Simulation summary

At the r²SCAN level, Pd₅Ni₄ (space group I4/mmm, no. 139) shows a total magnetic moment of 5.13 μB/formula unit.
At the r2SCAN+rVV10 level, InGaSb₄ (space group F222, no. 22) shows a total spin moment of 0.00 μB per formula unit.
At the GGA-PBE level, Lu₂Os (space group I4/mmm, no. 139) shows a total magnetization per formula unit of 0.00 μB.
At the HSE06 level, LaRu₂BiO₆ (space group R32, no. 155) (remark: another spin order may be lower) shows a net magnetic moment of 2.0 μB per formula unit.
At the rVV10 level, L12 Ni₃In shows a total magnetization of 0.71 μB per formula unit.
According to HSEsol, CaZnO₂ (space group R3̄m, no. 166) has a total magnetization per formula unit of 0.00 μB.
At the GGA-PBEsol level, CaRh₂Si₂ (space group I4/mmm, no. 139) shows a total magnetization per formula unit of 0.00 μB.
According to HSE06, MnFe3Al4 (space group P4/mmm) (remark: doubtful: it relaxed to a cell whose proportions differ from the given one's by over 8%) has a total magnetic moment of 11.57 μB/formula unit.
According to r²SCAN, Fe₂₁Al₂B₆ (space group Fm3̄m, no. 225) has a total spin moment per formula unit of 49.93 μB.
At the GGA-PBEsol level, Co₃Ni (space group P6̄m2, no. 187) shows a total spin moment per formula unit of 5.45 μB.
According to r²SCAN, Sc₃O₄Br (space group Cmcm, no. 63) has a total magnetic moment of 0.00 μB per formula unit.
According to GGA-PBE, BiPCr2O6 (space group R3) (remark: not the ground state) has a magnetic moment per formula unit of 6.0 μB.
According to r²SCAN, Sc2Ir2B (space group P2/m) has a magnetic moment of 0.00 μB/formula unit.
According to revPBE, IrFeCoSi (space group F4̄3m, no. 216) (remark: another spin order may be lower) has a total magnetic moment of 4.65 μB per formula unit.
At the r²SCAN level, MgH(BH₄) (space group P2₁, no. 4) shows a total magnetic moment of 0.00 μB/formula unit.
At the r²SCAN level, SrRu₃O₉ (space group P6/mmm, no. 191) shows a magnetic moment of 0.00 μB/formula unit.
At the HSE06 level, Tl2Mn2O7 (space group Fd-3m) shows a total spin moment of 6.00 μB/formula unit.
According to r²SCAN, Fe₂Pt₉Cu (space group P4/mmm, no. 123) has a magnetic moment of 9.26 μB per formula unit.
At the LDA level, VFeCoRh (space group Pmmm, no. 47) (remark: another spin order may be lower) shows a total spin moment of 0.93 μB per formula unit.
At the r2SCAN+rVV10 level, β-NaFeO2-type lithium gallium diselenide shows a net moment per formula unit of 0.00 μB.
At the r²SCAN level, KPbBi (space group Imm2) shows a magnetic moment per formula unit of 0.00 μB.
At the r²SCAN level, Rh₂Al₂Si (space group P3̄m1, no. 164) shows a net moment per formula unit of 0.00 μB.
According to GGA-PBEsol, diaboleite (H₄Pb₂CuO₄Cl₂) (remark: other calculations of this phase find no net moment) has a magnetic moment per formula unit of 1.00 μB.
According to r²SCAN, RuCo₂PdNi₄ (space group Pmmm, no. 47) (remark: another spin order may be lower) has a total magnetization of 8.69 μB per formula unit.
According to r2SCAN+SOC, Hf₄VRu (space group P4/mmm, no. 123) (remark: not the ground state) has a net moment per formula unit of 3.60 μB.
At the r²SCAN level, MnNi₂ (space group Cmmm, no. 65) (remark: the magnetic order is undecided) shows a total magnetization per formula unit of 4.88 μB.
At the r²SCAN level, FeCoP (space group P6̄2m, no. 189) shows a net magnetic moment of 2.22 μB/formula unit.
According to GGA-PBE, AsSeI (space group P2₁/m, no. 11) has a net moment per formula unit of 0.00 μB.
According to r2SCAN+rVV10, NaAgSb₂ (space group P2₁/m, no. 11) has a total magnetic moment of 0.00 μB/formula unit.
At the r²SCAN level, TmCuO₂ (space group P3m1, no. 156) (remark: 4f moments left out) shows a net moment per formula unit of 0.00 μB.
According to r²SCAN, KNi2Cu2Sn2 (space group R-3m) (remark: the magnetic order is undecided) has a magnetic moment of 0.38 μB per formula unit.
According to rVV10, CuCd(SeO3)2 (space group P21/c) (remark: in its own antiferromagnetic order) has a total magnetic moment per formula unit of 0.00 μB.